DFT results

Formula & Space group & Case & Functional & Result \\
\hline
Cu2BS3 & Cc & - & r²SCAN & mean Bader charge on copper atoms 0.60 e; mean Bader charge on boron atoms 1.57 e; mean Bader charge on sulfur atoms -0.92 e \\
pyrochlore lutetium digermanate & - & Al$_{Ge}$ center, 1 of 8 replaced & HSE & computed widest band gap in the vicinity of the Fermi level 5.367 eV; computed ε(lowest unoccupied) − ε(highest occupied) 0.000 eV \\